{"formula": "Na3Sc2PaS6", "sg": "C2/m", "xc": "r²SCAN", "worst-axis ρ_0λ [×10⁻¹⁶ Ω m²]": 600}
{"formula": "LaCeAg2Sb4", "sg": "P4mm", "xc": "r2SCAN+rVV10", "worst-axis ρ_0λ [×10⁻¹⁶ Ω m²]": 212, "transport spin polarization [%]": -62}
{"formula": "Hf3RuN", "sg": "Cmcm", "xc": "r²SCAN", "worst-axis ρ_0λ [×10⁻¹⁶ Ω m²]": 34.3}
{"formula": "Y8P3Te4S", "sg": "R-3m", "xc": "r2SCAN+rVV10", "worst-axis ρ_0λ [×10⁻¹⁶ Ω m²]": 53.1}
{"formula": "Sc2AuAlC", "sg": "P4/mmm", "xc": "r²SCAN", "worst-axis ρ_0λ [×10⁻¹⁶ Ω m²]": 13.5}
{"formula": "Sc6NiSi2", "sg": "P-62m", "xc": "r²SCAN", "worst-axis ρ_0λ [×10⁻¹⁶ Ω m²]": 58.9, "transport spin polarization [%]": 3}
{"formula": "Zr6ZnS2", "sg": "Pnnm", "xc": "r²SCAN", "worst-axis ρ_0λ [×10⁻¹⁶ Ω m²]": 55.8}
{"formula": "MgZrPd", "sg": "P-62m", "xc": "r²SCAN", "worst-axis ρ_0λ [×10⁻¹⁶ Ω m²]": 22.3}
{"formula": "Fe4ZnAl", "sg": "Cmcm", "xc": "r²SCAN", "worst-axis ρ_0λ [×10⁻¹⁶ Ω m²]": 13.1, "transport spin polarization [%]": 72}
{"formula": "Ti4TaGe3", "sg": "I4/mcm", "xc": "r²SCAN", "worst-axis ρ_0λ [×10⁻¹⁶ Ω m²]": 32.0}
{"formula": "Y3PdPt2InSn2", "sg": "Amm2", "xc": "r²SCAN", "worst-axis ρ_0λ [×10⁻¹⁶ Ω m²]": 41.1}
{"formula": "Mo8P5", "sg": "Pm", "xc": "r²SCAN", "worst-axis ρ_0λ [×10⁻¹⁶ Ω m²]": 47.4}
{"formula": "Pd2Pt5Al", "sg": "Pbam", "xc": "r²SCAN", "worst-axis ρ_0λ [×10⁻¹⁶ Ω m²]": 16.4}
{"formula": "ordered Hf0.5Ti2.5Ru2", "sg": "P4/mmm", "xc": "r²SCAN", "worst-axis ρ_0λ [×10⁻¹⁶ Ω m²]": 34.8}
{"formula": "CuMgInF6", "sg": "P4_2nm", "xc": "r²SCAN", "worst-axis ρ_0λ [×10⁻¹⁶ Ω m²]": 464}
{"formula": "LaZn3", "sg": "Cmcm", "xc": "r²SCAN", "worst-axis ρ_0λ [×10⁻¹⁶ Ω m²]": 16.2}